DFT results

We ran r2SCAN meta-GGA on AuMg4Sr in Pmma and found that its g(E_F) is 0.44 per eV per atom.

When BeSnN2 in I-42d is calculated with r2SCAN meta-GGA, the modulus of rigidity (G) is 101 GPa, the modulus of elasticity in tension is 252 GPa, the Poisson coefficient is 0.25, the ρ_calc is 5.87 g/cc, the incompressibility K is 169 GPa and the universal anisotropic index is 0.72.

When LaAu2InO4 in P-3m1 is calculated with DFT (PBEsol) (remark: doubtful: the gap is so narrow that the bands may be inverted), the hole effective mass (harmonic mean over directions) is 0.686 m₀.

We ran DFT (PBEsol) on a Pd2V2Mg(001) slab in I4/mmm and found that its E_vac − E_F is 2.7 eV.